When monoclinic ordered Cs₁.₅Rb₀.₅PdC₂ in Cm, monoclinic is calculated with PET-OMAD-S (machine-learned potential), the mean atomic volume is 27.6 Å³ per atom.
We ran r2SCAN+rVV10 on La2NiOsSi6 in P4mm and found that its mean atomic volume is 17.5 Å³ per atom.
We ran r2SCAN+rVV10 on spinel Dy₂CdS₄ (remark: 4f moments left out) and found that its magnetization M is 0.00 μB per atom.
When Ni3CdInS2 in R-3m is calculated with PBEsol, the resistivity ρ at 300 K is 18.2 μΩ-cm.
We ran PET-MAD-S 1.6+D3(BJ) (machine-learned potential) on Be8SeS7 in F-43m and found that its average κ_L at 300 K is 74.30 W m-1 K-1 and its average lattice thermal conductivity of the isotopically pure crystal at 300 K is 87.43 W m-1 K-1.
When monoclinic LiLu₂CuSe₄ in P2₁/m, monoclinic is calculated with r2SCAN+D4, averaged at 300 K, the ⟨m_h*⟩ is 0.91 m_0.
When YGaN2 in P-4m2 (at 7.5 GPa) is calculated with r²SCAN, the ΔV/V_0 is -4.766 %.
When rhombohedral Tl₂BiSbTe₄ in R3̄m, rhombohedral is calculated with rev-vdW-DF2, the magnetization M is 0.00 μB per atom.